Computed values

Task: estimate the DFT (r2SCAN) result for Zr2TiAu [P4/mmm].
Answer: unit cell volume 80.19 Å³, number of atoms in the cell 4 and volume per atom 20.05 Å³

Q: What does r2SCAN+rVV10 give for BaCd3S4 [P3121]?
A: The cell volume V (24 atoms) is 643.0 Å³.

Q: What does DFT (PBEsol) give for MnFe3 [Cmmm]?
A: The cell volume V (Z = 2) is 87.20 Å³.

Q: What does DFT (r2SCAN) give for CaAg2 [Imma]?
A: The unit cell volume is 276.1 Å³, the number of atoms in the cell is 12 and the volume per atom is 23.01 Å³.

Task: estimate the PET-OMat-S (machine-learned potential) result for Fe2PtPd3Ni2 [Pmmm].
Answer: unit cell volume (8 atoms) 108.4 Å³

Q: What does DFT (PBE) give for TiTa3Ir4 [P4/mmm]?
A: The conventional cell volume is 127.0 Å³ and the number of atoms in the cell is 8.

Task: estimate the DFT (PBEsol) result for LiH (lithium hydride) [P63/mmc] (remark: doubtful).
Answer: cell volume 37.47 Å³ and number of formula units Z 2

Task: estimate the DFT (PBEsol) result for LiFe6Ge4 [R-3m].
Answer: cell volume V (hexagonal axes) 407.7 Å³ and number of formula units Z 3

Q: What does DFT (r2SCAN) give for Mg2Zr7Pt [P4mm]?
A: The cell volume V (10 atoms) is 221.8 Å³.

Q: What does HSE12s give for CuAgHgGeS4 [I-4]?
A: The unit-cell volume is 347.4 Å³, the number of atoms in the cell is 16 and the volume per atom is 21.71 Å³.

Q: What does DFT (r2SCAN) give for Al2V4O9 [P-3c1]?
A: The volume of the conventional unit cell (Z = 2) is 284.1 Å³.

Q: What does DFT (PBEsol) give for LuAlC [P21/m]?
A: The unit cell volume (Z = 2) is 89.93 Å³ and the volume per atom is 14.99 Å³.

Q: What does DFT (r2SCAN) give for CsNb2O5 [Pnma]?
A: The unit cell volume is 519.7 Å³, the number of atoms in the cell is 32 and the volume per atom is 16.24 Å³.

Task: estimate the MACE-MPA-0 (machine-learned potential) result for MnP-type zirconium monotelluride.
Answer: volume of the unit cell (Z = 4) 196.1 Å³ and volume per atom 24.51 Å³

Q: What does PET-OMAD-S (machine-learned potential) give for Mg3YTe4 [Cmmm]?
A: The volume of the conventional unit cell (Z = 2) is 426.4 Å³ and the volume per atom is 26.65 Å³.

Task: estimate the SevenNet-l3i5 (machine-learned potential) result for Hf2TaNbGe2 [Immm].
Answer: cell volume 219.6 Å³ and number of formula units Z 2